formula	symmetry	functional	result
monoclinic ZrSi$_{5}$C$_{5}$Sn	Cm	PET-OMat-S (machine-learned potential)	unit cell volume 329.0 Å³; number of atoms in the cell 24
trigonal Fe$_{2}$Co$_{3}$Ge	P$\bar{3}$m1	r²SCAN	volume of the conventional unit cell (6 atoms) 69.60 Å³; volume per atom 11.60 Å³
monoclinic Ge$_{3}$SnO$_{8}$	P2/m	CHGNet 0.3.0+D3(BJ) (machine-learned potential)	cell volume 123.1 Å³; number of formula units Z 1
orthorhombic TaTiN$_{2}$	Cmc2$_{1}$	r²SCAN	unit cell volume 163.9 Å³; number of formula units Z 4; volume per atom 10.24 Å³
clinopyroxene magnesium metagermanate	-	MACE-MPA-0 (machine-learned potential)	cell volume V 453.8 Å³; number of formula units Z 8
monoclinic SnGeSi$_{2}$O$_{8}$	Pm	MACE-MPA-0 (machine-learned potential)	volume of the conventional unit cell 114.6 Å³; number of formula units Z 1
HfCu4Al3	P4/mmm	MS-B86bl	volume of the unit cell 111.8 Å³; number of atoms in the cell 8
orthorhombic InAl$_{2}$PAs$_{2}$	Imm2	r²SCAN	cell volume V 284.3 Å³; number of formula units Z 2; volume per atom 23.69 Å³